First-principles data

Q: What does HSE06 hybrid DFT give for Cd2Mg2HgZnS6 [Cm]?
A: The unit cell volume (Z = 2) is 566.9 Å³ and the volume per atom is 23.62 Å³.

Task: estimate the r2SCAN meta-GGA result for LuIrGa [Pnma].
Answer: unit cell volume (12 atoms) 217.4 Å³

Q: What does HSE06 hybrid DFT give for MoPtAl2 [P4/mmm]?
A: The unit cell volume (4 atoms) is 58.34 Å³.

Task: estimate the PBEsol+SOC result for uranium borocarbide [Cmcm].
Answer: unit cell volume (Z = 4) 138.3 Å³

Task: estimate the r²SCAN+U result for K3NaPu2O9 [P-3m1].
Answer: unit cell volume 228.9 Å³ and number of formula units Z 1

Task: estimate the PBE+D3(BJ) result for In2PCl [R3m].
Answer: unit cell volume (hexagonal axes, Z = 3) 368.8 Å³

Q: What does DFT-LDA give for SnGeSb2Te5 [R3m]?
A: The unit cell volume (hexagonal axes) is 821.6 Å³ and the number of formula units Z is 3.

Task: estimate the r2SCAN meta-GGA result for VRuP2 [P-3m1].
Answer: unit cell volume (Z = 1) 55.56 Å³ and volume per atom 13.89 Å³

Task: estimate the r2SCAN meta-GGA result for Ge4MoO11 [P-1].
Answer: unit cell volume (32 atoms) 312.0 Å³ and volume per atom 9.750 Å³

Q: What does DFT (PBE) give for BaSrPt10 [P6/mmm]?
A: The unit cell volume is 232.8 Å³, the number of atoms in the cell is 12 and the volume per atom is 19.40 Å³.

Q: What does MACE-MPA-0 (machine-learned potential) give for Ba2Mg2As2O [I4/mmm]?
A: The unit cell volume is 334.7 Å³, the number of atoms in the cell is 14 and the volume per atom is 23.91 Å³.

Q: What does PET-OMat-S (machine-learned potential) give for ZrIr6Ge3Si3 [P-6m2]?
A: The unit cell volume (Z = 1) is 204.6 Å³ and the volume per atom is 15.74 Å³.